Calculated properties

## KLiBeF4 (P63)
r²SCAN results
vibrational entropy (50 K): 19.6 J/(mol K)
vibrational entropy (100 K): 55.3 J/(mol K)
vibrational entropy (200 K): 116.9 J/(mol K)
vibrational entropy (298 K): 165.9 J/(mol K)
vibrational entropy (600 K): 270.2 J/(mol K)
vibrational entropy (1000 K): 354.2 J/(mol K)

## Sc3Mg2Pd3 (P63/mcm)
r2SCAN, harmonic, at constant volume results
harmonic heat capacity at 298 K by r2SCAN: 188.0 J/(mol K)

## Sc4SiSb (P21/m)
r²SCAN results
energy above hull: 90 meV/atom
cohesive energy: 4.61 eV/atom
states at Fermi level: 0.68 per eV per atom
unenhanced Sommerfeld coefficient: 9.60 mJ/(mol K²)
density: 4.20 g/cm³
formation energy with spin-orbit coupling: -0.719 eV/atom

## Au2HfO5 (P21/c)
PET-MAD, harmonic, on a structure that the potential relaxed and DFT didn't results
ratio of the lowest phonon gap's upper edge to its lower (1 if there is no gap) by a learned potential: 1.11
zero-point energy by a learned potential: 66.0 meV per atom
vibrational entropy at 298 K by a learned potential: 168.0 J/(mol K)

## La2Rh2Cu (C2/c)
r²SCAN results
energy above hull: 64 meV/atom
cohesive energy: 5.12 eV/atom
states at Fermi level: 0.59 per eV per atom
unenhanced Sommerfeld coefficient: 6.90 mJ/(mol K²)
density: 8.54 g/cm³

## Gd2SnI2 (P-3m1)
r2SCAN+rVV10 results
vibrational entropy (50 K): 44.5 J/(mol K)
vibrational entropy (100 K): 107.5 J/(mol K)
vibrational entropy (200 K): 187.0 J/(mol K)
vibrational entropy (298 K): 235.0 J/(mol K)
vibrational entropy (600 K): 321.5 J/(mol K)
vibrational entropy (1000 K): 385.0 J/(mol K)

## IrIn (C2/m)
r²SCAN results
energy above hull: 81 meV/atom
cohesive energy: 4.89 eV/atom
states at Fermi level: 0.49 per eV per atom
unenhanced Sommerfeld coefficient: 2.30 mJ/(mol K²)
density: 14 g/cm³
formation energy with spin-orbit coupling: -0.122 eV/atom

## CoNi2 (0001) (P-3m1), 12.0 Å film
PBEsol+DMFT results
electronic heat capacity coefficient γ: 70.80 mJ/(mol K²)

## LuCuAl (P-62m)
r²SCAN results
energy above hull: 0.0 meV/atom
cohesive energy: 4.43 eV/atom
states at Fermi level: 0.54 per eV per atom
unenhanced Sommerfeld coefficient: 3.81 mJ/(mol K²)
density: 8.23 g/cm³

## ZrPdSi (P21/m)
r²SCAN results
energy above hull: 9 meV/atom
cohesive energy: 5.85 eV/atom
states at Fermi level: 0.29 per eV per atom
unenhanced Sommerfeld coefficient: 2.07 mJ/(mol K²)
density: 7.61 g/cm³

## Cu9SbAs2S12 (I-42m)
r²SCAN results
isochoric heat capacity (50 K): 168 J/(mol K)
isochoric heat capacity (100 K): 336 J/(mol K)
isochoric heat capacity (200 K): 499 J/(mol K)
isochoric heat capacity (298 K): 550 J/(mol K)
isochoric heat capacity (600 K): 586 J/(mol K)
isochoric heat capacity (1000 K): 593 J/(mol K)

## CaLaNi4Ge2 (P-6m2)
r²SCAN results
energy above hull: 25 meV/atom
cohesive energy: 4.55 eV/atom
states at Fermi level: 0.58 per eV per atom
unenhanced Sommerfeld coefficient: 10.88 mJ/(mol K²)
density: 6.55 g/cm³

## PdAgZn2 (Fm-3m)
r²SCAN results
energy above hull: 34 meV/atom
cohesive energy: 2.78 eV/atom
states at Fermi level: 0.29 per eV per atom
unenhanced Sommerfeld coefficient: 2.76 mJ/(mol K²)
density: 9.78 g/cm³

## VPd15Zn4 (P4/mmm)
r²SCAN results
energy above hull: 42 meV/atom
cohesive energy: 3.92 eV/atom
states at Fermi level: 0.95 per eV per atom
unenhanced Sommerfeld coefficient: 45.0 mJ/(mol K²)
density: 10.92 g/cm³

## Th2N2Te (I4/mmm)
r2SCAN, quasi-harmonic to first order, at constant pressure, with the electrons' part, if any results
heat capacity at constant pressure at 300 K by r2SCAN: 107.5 J/(mol K)

## Mo6Sn2O (P-3m1)
PBEsol+DMFT results
electronic heat capacity coefficient γ: 15.192 mJ/(mol K²)

## In (R-3m)
r²SCAN results
cohesive energy: 2.40 eV/atom
states at Fermi level: 0.39 per eV per atom
unenhanced Sommerfeld coefficient: 0.93 mJ/(mol K²)
density: 7.02 g/cm³
experimental value: In (I4/mmm): cohesive energy = 58 kcal/mol (298 K), Sommerfeld coefficient = 1.67 mJ/(mol K²); In (phase not stated): density = 7.28 g/cm³ (4.2 K)

## Fe2Co2Al3Si (P4/mmm), 4 + 4 superlattice
PBEsol+DMFT results
electronic heat capacity coefficient γ: 20.424 mJ/(mol K²)

## Sc13In2 (P-1)
r²SCAN results
energy above hull: 77 meV/atom
cohesive energy: 3.94 eV/atom
states at Fermi level: 0.96 per eV per atom
unenhanced Sommerfeld coefficient: 33.9 mJ/(mol K²)
density: 3.70 g/cm³

## NiCo6Ge (P-6m2), -1.5% biaxial strain in the (0001) plane
PBEsol+DMFT results
electronic heat capacity coefficient γ: 78.632 mJ/(mol K²)

## NiRh2F12 (P-1)
r2SCAN+U+rVV10 results
isochoric heat capacity (50 K): 58 J/(mol K)
isochoric heat capacity (100 K): 144 J/(mol K)
isochoric heat capacity (200 K): 249 J/(mol K)
isochoric heat capacity (298 K): 300 J/(mol K)
isochoric heat capacity (600 K): 351 J/(mol K)
isochoric heat capacity (1000 K): 366 J/(mol K)

## Na2Ba (P63/mmc)
GGA-PBEsol results
lowest optical phonon at the zone centre (negative if imaginary): 32.50 cm⁻¹
mean linear thermal expansion coefficient at 300 K: 37.14 10⁻⁶/K
mean Grüneisen parameter at 300 K: 1.061
heat capacity at constant pressure at 300 K: 78.06 J/(mol K)
entropy at 298.15 K: 152.28 J/(mol K)

## Cs3LiPu2Cl9 (P-3m1)
r2SCAN+rVV10 results
energy above hull: 0.0 meV/atom
cohesive energy: 3.94 eV/atom
states at Fermi level: 0.35 per eV per atom
unenhanced Sommerfeld coefficient: 12.4 mJ/(mol K²)
density: 4.35 g/cm³
formation energy with spin-orbit coupling: -2.371 eV/atom

## glassy Te-Sb (46 at.% Sb, balance Te)
r2SCAN+rVV10 results
remark: a learned potential made the glass
vibrational entropy at 300 K: 6.09 k_B per atom
zero-point energy: 16.8 meV/atom